With SevenNet-l3i5 (machine-learned potential), we obtain for Au3 In4 Mg2 Sr2 Zn1 (Cm, no. 8) a K0 of 45 GPa.
Calculations on Co4 Cu3 Ni5 (Pmm2, no. 25) with EAM (force field) yield a K0 of 168 GPa.
With r2SCAN, we obtain for Zn7Ga2 (P-31m) a K0 of 79 GPa.
Calculations on Cd1 Ni4 O16 Pd2 Pt2 Zn3 (Pmm2, no. 25) with r2SCAN+U yield a K0 of 172 GPa.